DFT results

Ag3Sn-based alloy with site fractions of 4/18 Au on the Ag sublattice and 2/6 In on the Sn sublattice / r2SCAN / excess volume relative to the pure elements: -5.67 % / enthalpy of formation from the elements: -0.0667 eV/atom / signed distance to the convex hull of competing phases (negative if stable): 0.026 eV/atom
CuCoIrW (F-43m), 4 GPa / PBEsol+DMFT / electronic specific heat coefficient Cel/T: 19.528 mJ/(mol K²)
AlRu4Ge3 (Im-3m) / r2SCAN / average linear CTE at 300 K: 10.56 ppm/°C / Gruneisen gamma at 300 K: 2.596 / constant-pressure heat capacity (Cp) at 300 K: 190.72 J/(mol K) / entropy at 298.15 K: 238.24 J/(mol K)
B2 CoGa (Pm-3m), at 3 GPa / PBEsol+DMFT / electronic specific heat coefficient Cel/T: 3.596 mJ/(mol K²)